Sr4InSnN2 in Amm2 by r2SCAN+rVV10 -> N_4d(E_F) of Sr in states/(eV·Sr atom) 0.12, N_5s(E_F) of In in states/(eV·In atom) 0.060, N_5p(E_F) of In in states/(eV·In atom) 0.42, N_5s(E_F) of Sn in states/(eV·Sn atom) 0.028, N_5p(E_F) of Sn in states/(eV·Sn atom) 0.69, N_2p(E_F) of N in states/(eV·N atom) 0.21